Calculated properties

According to r²SCAN+rVV10, CsLiLa2S4 (Cmcm) has an energy above the ground-state hull of 0.0 meV per atom, an E_coh of 5.08 eV/atom and a D_calc of 4.07 g cm⁻³. At the HSE06 hybrid DFT level, RuNi2Ag (R-3m, No. 166) shows a density of states within about 0.2 eV of the Fermi energy of 0.573 states/eV per atom and a mean Fermi speed of 5.840 10⁵ m/s. At the DD-RSH-CAM level, a Se vacancy in CdInPSe (R3m, No. 160) shows a (2+/0) transition level above the valence band of 0.93 eV and a (2+/0) transition level below the conduction band of 0.63 eV. At the r²SCAN+rVV10 with HSE06 band edges level, Fm-3m Na2O(110) covered by Pm-3m ScPt3(110), coincidence cell 4 (remark: this method failed a lab check: a barrier's change between two metals on one substrate) shows an n-SBH of 1.08 eV and a p-SBH of 2.52 eV. At the r2SCAN meta-GGA level, ScSi3 (Cmcm) shows a ΔE_f of -0.32 eV/atom. According to r²SCAN with spin–orbit coupling, Cs2Mg3GeAs4 (C222, No. 21) has a spin-splitting energy ΔE (VB) of 0.00 meV, an α (VB spin splitting) of 0.05 eV Å, a conduction-band spin splitting of 0.00 meV and a coefficient α of the linear-in-k spin splitting in the conduction band of 0.11 eV Å. At the r2SCAN meta-GGA level, a (001)-oriented Li4Fe4GeAs3 surface (P4mm, No. 99) shows a γ_surf of 0.40 J m-2. At the r²SCAN+U+rVV10 level, CdMn2Br6 (P-31m, No. 162) shows an energy above the ground-state hull of 2 meV per atom and a D_calc of 4.70 g cm⁻³. According to r2SCAN meta-GGA, Sn5GeSi3C (Cm) (at 0.5 GPa) has a maximum distance from C to its first-shell neighbors of 2.363 Å and a ΔV/V_0 of -0.735 %. At the r2SCAN meta-GGA level, FeCo3Al2 (P4/mmm, No. 123) shows a bare plasma frequency ω_pl of 4.33 eV, a root-mean-square Fermi velocity of 6.16 ×10⁵ m/s, a λ × ρ_0 of 17.0 ×10⁻¹⁶ Ω m², a minimum plasma frequency of 4.32 eV, a largest principal plasma frequency of 4.34 eV and a ρ × λ (best axis) of 16.7 ×10⁻¹⁶ Ω m². At the r²SCANh level, TiTaO3N (P212121, No. 19) shows a V/N of 10.1 Å³ per atom. According to r²SCAN+rVV10, F-43m AlP(110) on C2/m AlNbO4(20-1), fit 2 has an ideal work of separation (W_sep) of 0.587 J m-2, a shortest interatomic distance across the interface of 1.84 Å and an interfacial dipole shift of 1.09 eV. According to rev-vdW-DF2, bismoclite (bismuth(III) oxychloride) has a computed direct gap E_g,dir of 2.913 eV. Measurements on BiOCl (P4/nmm) find a smallest direct gap of 3.5 eV (298 K, optical absorption). According to r²SCAN+rVV10, P63/mmc Zr(0001) on P42/nmc HfO2(101), fit 3 has a shortest interatomic distance across the interface of 2.13 Å and an interfacial dipole shift of 0.976 eV. At the r²SCAN+rVV10 level, a (110)-oriented ordered InAs0.875P0.125 surface (F-43m, No. 216) (top layer In4As4, then In4As3P and, on the other side, top layer In4As3P, then In4As4) shows a surface energy γ̄ (mean of top and bottom surfaces) of 0.71 J m-2 and a mean surface stress (f_xx + f_yy)/2 (tension positive) of 0.5 N/m. According to HSE06 hybrid DFT, a (01-12)-oriented AuGaO2 surface (R-3m, No. 166) (top layer O, then AuGa, from the bulk band edges) has an E_vac − E_VBM of 5.40 eV. According to r2SCAN meta-GGA, SrCaGa2N2 (P4mm, No. 99) has a vib. free energy (50 K) of 44 meV per atom, a vib. free energy (100 K) of 41 meV per atom, a vib. free energy (200 K) of 26 meV per atom, a vib. free energy (298 K) of 1 meV per atom, a vib. free energy (600 K) of -116 meV per atom and a vib. free energy (1000 K) of -329 meV per atom. According to r2SCAN meta-GGA, Cd4Zn11Co2SnS18 (P3m1, No. 156) has a net spin moment of 0.00 μ_B/atom. At the r2SCAN meta-GGA level, YCu2F6 (C2/m, No. 12) shows a vib. free energy (50 K) of 42 meV per atom, a vib. free energy (100 K) of 39 meV per atom, a vib. free energy (200 K) of 23 meV per atom, a vib. free energy (298 K) of -2 meV per atom, a vib. free energy (600 K) of -119 meV per atom and a vib. free energy (1000 K) of -333 meV per atom. At the DFT-LDA level, Ba-site Nb in cubic perovskite BaMoO3 (Pm-3m, No. 221) (site fraction 1/8) (remark: doubtful: the cell's symmetry or starting geometry may have kept it from a lower structure) shows a density of states within about 0.4 eV of the Fermi energy of 0.507 states/eV per atom. At the r²SCAN+rVV10 level, Li2PbPuBr8 (P-1, No. 2) shows an electron band mass of 13.00 m_0. According to r²SCAN+rVV10, SrCaMnSe3 (Cmcm, No. 63) has a main component V_zz of the EFG tensor at Sr of -3.09 ×10²¹ V/m², a Sr quadrupolar asymmetry parameter η_Q of 0.14, a Sr quadrupolar coupling constant C_Q (absolute value) of 22.8 MHz, a highest Sr NQR frequency of 3.79 MHz, a main component V_zz of the EFG tensor at Ca of 0.85 ×10²¹ V/m² and a Ca quadrupolar asymmetry parameter η_Q of 0.06. According to r2SCAN meta-GGA, Nb5Ga2Ge (I4/mcm, No. 140) has a V/N of 16.8 Å³ per atom. At the HSE06 hybrid DFT level, K3Y3PaS8 (R-3m, No. 166) shows a computed VBM–CBM gap of 1.80 eV. At the HSE06 hybrid DFT level, a P self-interstitial in Sr3In2P4 (Pnnm, No. 58) shows a (+/0) donor level above the valence band of 0.48 eV, a (+/0) donor level below the conduction band of 0.85 eV, a (0/−) acceptor level above the valence band of 0.90 eV and a (0/−) acceptor level below the conduction band of 0.43 eV. According to r2SCAN meta-GGA, a (101)-oriented NbRh surface (P4/mmm, No. 123) (4.6-Å-thick slab) (remark: doubtful: the cells may differ in a second way, such as a distortion that only some of them made, so their differences needn't come from the stated change) has a γ_surf of 2.20 J m-2. At the r2SCAN meta-GGA level, Ni3Rh2Pt6 (P-1, No. 2) shows a site-projected magnetic moment of Rh of 1.02 Bohr magnetons. At the r²SCAN+U level, MnSb3(PO4)6 (P1, No. 1) shows a V/N of 13.0 Å³ per atom. According to r2SCAN meta-GGA, Pd3Cu2Au8 (P2/m, No. 10) has an interband ε_2 at 3 eV of 9.9 and an interband ε_2 at 5 eV of 5.2. According to HSE06 hybrid DFT, a (110)-oriented Ag2Ga2Te3S surface (C2, No. 5) (top layer Te, then Ga, Te and Ga, from the bulk band edges) has a CBM depth below vacuum of 4.12 eV. According to r²SCAN+rVV10, Sb27S73 glass (remark: a learned potential made the glass; this method failed its lab check; its conductivities tend to be low) has a k_AF (T = 600 K) of 0.176 W/m-K. According to r2SCAN meta-GGA, Ag2Cr2SbS6 (C2/m, No. 12) has a dω_max/dP of 8.7 cm-1/GPa, a Grüneisen constant of the highest-frequency vibration of 1.12, a min. Grüneisen γ (modes ≥ 50 cm-1) of -2.0 and a bulk modulus B of 50 GPa.